{"compound": "monoclinic Ba2Ga3Pd2", "space_group": "C2/m", "method": "r2SCAN meta-GGA", "energy above the hull (EAH) [meV atom⁻¹]": 51, "cohesive energy per atom [eV/atom]": 3.61, "density of states at the Fermi level [per eV per atom]": 0.50, "bare Sommerfeld coefficient [mJ/(mol K²)]": 8.19, "crystallographic density D_x [g/cm³]": 6.91}
{"compound": "MnB", "space_group": "I41/amd", "method": "r2SCAN meta-GGA", "energy above the hull (EAH) [meV atom⁻¹]": 12, "cohesive energy per atom [eV/atom]": 5.17, "density of states at the Fermi level [per eV per atom]": 0.29, "bare Sommerfeld coefficient [mJ/(mol K²)]": 1.36, "crystallographic density D_x [g/cm³]": 6.50, "experimental value": "MnB (Pnma): Sommerfeld coefficient 5.48 mJ/(mol K²), density 6.2 g/cm³ (288 K)"}
{"compound": "TiTaNi", "space_group": "Fmmm", "method": "r2SCAN meta-GGA", "energy above the hull (EAH) [meV atom⁻¹]": 7, "cohesive energy per atom [eV/atom]": 6.03, "density of states at the Fermi level [per eV per atom]": 1.00, "bare Sommerfeld coefficient [mJ/(mol K²)]": 7.08, "crystallographic density D_x [g/cm³]": 10.59, "formation energy with SOC [eV/atom]": -0.266}
{"compound": "monoclinic Au3GaZn", "space_group": "P21/m", "method": "r2SCAN meta-GGA", "energy above the hull (EAH) [meV atom⁻¹]": 44, "cohesive energy per atom [eV/atom]": 3.07, "density of states at the Fermi level [per eV per atom]": 0.24, "bare Sommerfeld coefficient [mJ/(mol K²)]": 2.90, "crystallographic density D_x [g/cm³]": 13.9, "formation energy with SOC [eV/atom]": -0.159}
{"compound": "orthorhombic Ag2Au2Ca5", "space_group": "Cmce", "method": "r2SCAN meta-GGA", "energy above the hull (EAH) [meV atom⁻¹]": 42, "cohesive energy per atom [eV/atom]": 3.06, "density of states at the Fermi level [per eV per atom]": 0.52, "bare Sommerfeld coefficient [mJ/(mol K²)]": 11.07, "crystallographic density D_x [g/cm³]": 5.48, "formation energy with SOC [eV/atom]": -0.516}
{"compound": "orthorhombic LuO6Pu2", "space_group": "Immm", "method": "r2SCAN meta-GGA", "energy above the hull (EAH) [meV atom⁻¹]": 0.0, "cohesive energy per atom [eV/atom]": 6.60, "density of states at the Fermi level [per eV per atom]": 0.17, "bare Sommerfeld coefficient [mJ/(mol K²)]": 3.60, "crystallographic density D_x [g/cm³]": 11.24, "formation energy with SOC [eV/atom]": -3.548}
{"compound": "tetragonal B2GaMg2Pt5", "space_group": "P4/mbm", "method": "r2SCAN meta-GGA", "energy above the hull (EAH) [meV atom⁻¹]": 55, "cohesive energy per atom [eV/atom]": 5.30, "density of states at the Fermi level [per eV per atom]": 0.33, "bare Sommerfeld coefficient [mJ/(mol K²)]": 7.7, "crystallographic density D_x [g/cm³]": 13.54, "formation energy with SOC [eV/atom]": -0.564}
{"compound": "rhombohedral BaCu2Ir", "space_group": "R-3m", "method": "r2SCAN meta-GGA", "energy above the hull (EAH) [meV atom⁻¹]": 75, "cohesive energy per atom [eV/atom]": 4.32, "density of states at the Fermi level [per eV per atom]": 0.48, "bare Sommerfeld coefficient [mJ/(mol K²)]": 4.52, "crystallographic density D_x [g/cm³]": 8.79, "formation energy with SOC [eV/atom]": -0.083}
{"compound": "tetragonal Ge3SrZn4", "space_group": "P4/mmm", "method": "r2SCAN meta-GGA", "energy above the hull (EAH) [meV atom⁻¹]": 42, "cohesive energy per atom [eV/atom]": 2.66, "density of states at the Fermi level [per eV per atom]": 0.21, "bare Sommerfeld coefficient [mJ/(mol K²)]": 3.92, "crystallographic density D_x [g/cm³]": 6.12}
{"compound": "Zr2SeS2", "space_group": "C2/m", "method": "r2SCAN meta-GGA", "energy above the hull (EAH) [meV atom⁻¹]": 11, "cohesive energy per atom [eV/atom]": 5.73, "density of states at the Fermi level [per eV per atom]": 0.47, "bare Sommerfeld coefficient [mJ/(mol K²)]": 5.55, "crystallographic density D_x [g/cm³]": 5.03}
{"compound": "tetragonal Ga4V3", "space_group": "P4/nmm", "method": "r2SCAN meta-GGA", "energy above the hull (EAH) [meV atom⁻¹]": 44, "cohesive energy per atom [eV/atom]": 3.88, "density of states at the Fermi level [per eV per atom]": 0.33, "bare Sommerfeld coefficient [mJ/(mol K²)]": 5.53, "crystallographic density D_x [g/cm³]": 6.89}
{"compound": "orthorhombic La2MnNi2", "space_group": "Immm", "method": "r2SCAN meta-GGA", "energy above the hull (EAH) [meV atom⁻¹]": 54, "cohesive energy per atom [eV/atom]": 4.27, "density of states at the Fermi level [per eV per atom]": 0.77, "bare Sommerfeld coefficient [mJ/(mol K²)]": 9.10, "crystallographic density D_x [g/cm³]": 7.17}